Simulation summary

HfPd6Au (space group P4/mmm) by r2SCAN → interband ε2 (3 eV) 18, interband ε2 (5 eV) 6.9
Ca-Au-Sn-Bi compound Ca3AuSn3Bi2 (space group P-62m, #189) by r2SCAN+rVV10 → interband ε2 (3 eV) 11, interband ε2 (5 eV) 8.0
CoRhIr (space group Imm2) by r2SCAN → interband ε2 (0.5 eV) 152, interband ε2 (0.75 eV) 111, interband ε2 (1 eV) 73, interband ε2 (1.25 eV) 56, interband ε2 (1.5 eV) 48, interband ε2 (2 eV) 40
Pd3Ag2Zn (space group Cmmm) by r2SCAN → interband ε2 (0.5 eV) 19, interband ε2 (0.75 eV) 16, interband ε2 (1 eV) 24, interband ε2 (1.25 eV) 27, interband ε2 (1.5 eV) 24, interband ε2 (2 eV) 17
Mg-In-Ga compound Mg4InGa2 (space group R-3m, #166) by r2SCAN → interband ε2 (0.5 eV) 29, interband ε2 (0.75 eV) 30, interband ε2 (1 eV) 62, interband ε2 (1.25 eV) 73, interband ε2 (1.5 eV) 78, interband ε2 (2 eV) 33
Ni2PtSe4 (nickel platinum selenide) (space group Fd-3m, #227) by r2SCAN → interband ε2 (3 eV) 11, interband ε2 (5 eV) 4.2
HfZrCSe (space group P-3m1, #164) by r2SCAN → interband ε2 (3 eV) 7.7, interband ε2 (5 eV) 10
Zr-Pd-Zn compound ZrPdZn (space group P6_3/mmc, #194) by r2SCAN → interband ε2 (0.5 eV) 38, interband ε2 (0.75 eV) 32, interband ε2 (1 eV) 31, interband ε2 (1.25 eV) 32, interband ε2 (1.5 eV) 35, interband ε2 (2 eV) 24
DyCo2Si2 (space group I4/mmm) by r2SCAN → interband ε2 (3 eV) 12, interband ε2 (5 eV) 7.1
ZrTa2C2 (space group Immm) by r2SCAN → interband ε2 (0.5 eV) 36, interband ε2 (0.75 eV) 22, interband ε2 (1 eV) 21, interband ε2 (1.25 eV) 20, interband ε2 (1.5 eV) 17, interband ε2 (2 eV) 16
Li-In compound Li7In2 (space group P-3m1, #164) by r2SCAN → interband ε2 (3 eV) 8.9, interband ε2 (5 eV) 2.8
La3MgAl2 (space group P-3m1) by r2SCAN → interband ε2 (3 eV) 11, interband ε2 (5 eV) 3.4
Zr3Ni2Cu4 (space group P-62m) by r2SCAN → interband ε2 (3 eV) 14, interband ε2 (5 eV) 7.0
Y4AuPTe2 (space group P2/m, #10) by r2SCAN+rVV10 → interband ε2 (3 eV) 8.9, interband ε2 (5 eV) 8.9
Ca2Pd4As3P (space group P-4m2, #115) by r2SCAN → interband ε2 (0.5 eV) 60, interband ε2 (0.75 eV) 54, interband ε2 (1 eV) 36, interband ε2 (1.25 eV) 31, interband ε2 (1.5 eV) 22, interband ε2 (2 eV) 8.6
Ni-Ru-Al compound NiRu5Al6 (space group Immm, #71) by r2SCAN → interband ε2 (3 eV) 10, interband ε2 (5 eV) 5.1